Simulation summary

With HSE06 on a learned potential's paths, we obtain for tin vacancy (V_Sn) diffusion in SnGeTe2 (Pm) (ion charge: 2, path: the easiest) an Em of 1.60 eV.